[r²SCAN+U] triclinic ordered RbFeSn0.5Si2.5O8 (P1, triclinic): magnetization M = 0.00 μB per atom
[r2SCAN] tetragonal Fe1 La1 Sc2 (P4/mmm, tetragonal): magnetization M = 0.15 μB per atom
[r²SCAN+rVV10] monoclinic Ge1 K2 Se2 (P21/m, monoclinic): magnetization M = 0.00 μB per atom
[SCAN] rhombohedral Li1 O2 Tc1 (R-3m, rhombohedral): magnetization M = 0.00 μB per atom
[r²SCAN+D4] Ti2Sb3Se2S2 (P-1): magnetization M = 0.00 μB per atom
[r2SCAN] monoclinic Ba1 Pd2 S4 (P21/m, monoclinic): magnetization M = 0.00 μB per atom
[r²SCAN+rVV10] cubic Cl1 F2 In3 (P213, cubic): magnetization M = 0.00 μB per atom
[PBEsol] orthorhombic B4 Fe2 Zr1 (Immm, orthorhombic), with the lattice vectors of TaFe2B4: magnetization M = 0.32 μB per atom
[r2SCAN] orthorhombic Co1 Fe1 Si1 (Pnma, orthorhombic): magnetization M = 1.14 μB per atom
[r²SCAN+U] orthorhombic vanadium(II) oxide (VO) (Pmmn, orthorhombic): magnetization M = 0.00 μB per atom
[r2SCAN] tetragonal Nb2 Ni2 Sn1 (P42/mnm, tetragonal): magnetization M = 0.08 μB per atom
[r²SCAN+U] trigonal Fe1 K1 Mo2 O8 (P-3m1, trigonal): magnetization M = 0.00 μB per atom
[r2SCAN] orthorhombic Au1 Rh1 V1 (Cmcm, orthorhombic): magnetization M = 0.00 μB per atom
[r²SCAN+rVV10] tetragonal Br4 Cs2 I2 Nb1 (I4/mmm, tetragonal): magnetization M = 0.11 μB per atom
[r2SCAN] CeHf7O16 (P-1): magnetization M = 0.00 μB per atom
[r2SCAN] monoclinic Mo1 O5 Zn3 (C2/m, monoclinic): magnetization M = 0.00 μB per atom
[r2SCAN] cubic Pa3 Si1 (Pm-3m, cubic): magnetization M = 0.00 μB per atom
[r2SCAN] ZrTiCo (Imma): magnetization M = 0.00 μB per atom
[r²SCANh] rock-salt YN (Fm-3m): magnetization M = 0.00 μB per atom
[r2SCAN] hexagonal MnNiGe (P63/mmc, hexagonal): magnetization M = 0.00 μB per atom
[HSE06] orthorhombic Ca1 O6 Pt3 (Cmmm, orthorhombic): magnetization M = 0.00 μB per atom
[PBEsol] rhombohedral Ca3 Fe1 O8 Ru1 (R3m, rhombohedral): magnetization M = 0.30 μB per atom
[r2SCAN] cubic Fe4 Sb12 Sr1 (Im-3, cubic): magnetization M = 0.00 μB per atom
[r²SCAN+rVV10] orthorhombic Ir1 O5 Ru1 (Cmcm, orthorhombic): magnetization M = 0.00 μB per atom